With r²SCAN with HSE06 band edges, we obtain for an O_N center in YSi3N5 in P2_12_12_1 (Wyckoff site 4a, x = 0.18, y = 0.7, z = 0.7) an ε(-1/+1) − Ev of 4.06 eV and an Ec − ε(-1/+1) of 1.08 eV. With optPBE-vdW, we obtain for Ru3Mo4 in I4/mmm (keeping the W3Mo4 lattice) an average DOS within approximately ±0.2 eV of the Fermi level of 1.309 states/eV per atom. Calculations on Y2AgIn2 in P4/mbm with DFT-r2SCAN yield a worst-axis ρ0λ of 19.6 ×10⁻¹⁶ Ω m² and a transport spin polarization of 0.0 %. With r²SCAN+rVV10, we obtain for RbBaVS4 in P2_1/m a hydrostatic pressure coefficient of the energy gap of -90.9 meV/GPa, a theoretical ∂Eg/∂(ln V) of 1.63 eV, a theoretical direct-gap volume deformation potential aV of 1.05 eV and a K of 17.9 GPa. Calculations on MoSeS in P-6m2 with r²SCAN+rVV10 yield a F_vib(50 K) of 46 meV atom⁻¹, a F_vib(100 K) of 44 meV atom⁻¹, a F_vib(200 K) of 32 meV atom⁻¹, a F_vib(298 K) of 11 meV atom⁻¹, a F_vib(600 K) of -94 meV atom⁻¹ and a F_vib(1000 K) of -292 meV atom⁻¹. Calculations on Hf2Zr2Hg2CN2 in P-3m1 with DFT-r2SCAN yield a ρ of 11.78 g/cm^3, an E_coh of 5.88 eV/atom and a total DOS at the Fermi energy of 0.219 per eV per atom. With DFT-HSE06, we obtain for Mg4ZnO5 in I4/m a theoretical minimum vertical gap between the valence and conduction bands of 5.76 eV. With DFT-r2SCAN, we obtain for CsV3O6(TeO3)2 in P6_3 a V quadrupolar coupling magnitude of 6.96 MHz and a frequency of the uppermost V NQR line of 1.44 MHz. Calculations on BiSn3Te2 in P-3m1 with r²SCAN+rVV10 yield a theoretical band gap of 0.0 eV. Calculations on Sr2Au3Al4Ge in P-4m2 with DFT-r2SCAN yield a worst-axis ρ0λ of 36.5 ×10⁻¹⁶ Ω m². With WC, we obtain for Hg3Zn4Te7 in Cm (remark: doubtful: it includes the strain energy of another functional's geometry) a formation energy of -0.3 eV/atom. With r²SCAN with HSE06 band edges, we obtain for NbAl3/CdS(0001) (remark: this method failed its lab check) an n-type SBH of -0.05 eV and a p-type SBH of 2.21 eV. With r²SCAN with HSE06's shift, we obtain for glassy (ZnO)0.767(SnO2)0.197(Ga2O3)0.036 (remark: a learned potential made the glass) a RI at 633 nm of 2.050. Calculations on CaLaNi6Pd2B2 in P6/mmm with DFT-r2SCAN yield an absorption cross section per particle volume (C_abs/V) for a small sphere immersed in water, 400 to 700 nm of 16 μm²/μm³ and an absorption cross section per particle volume (C_abs/V) for a small sphere immersed in water, 700 to 1350 nm of 6.1 μm²/μm³. Calculations on a Mo_Li center in LiNbO3-type LiTaO3 with r²SCAN with HSE06 band edges (remark: further charges may be stable) yield an ε(+1/+2) − Ev of 4.20 eV, an Ec − ε(+1/+2) of 1.19 eV, an ε(-1/+1) − Ev of 4.41 eV and an Ec − ε(-1/+1) of 0.97 eV. Calculations on Au5NiSb in P4/mmm (keeping the Au5NiAs lattice) with PET-OMat-S (machine-learned potential) yield a second-order elastic constant C44 of 41.03 GPa, a Poisson's ratio from the Hill-averaged bulk and shear moduli of 0.407, a vL (polycrystal) of 3.420 km s⁻¹, a shear sound speed (polycrystalline) of 1.352 km s⁻¹ and an elastic-constant Debye temperature TD of 173.4 K.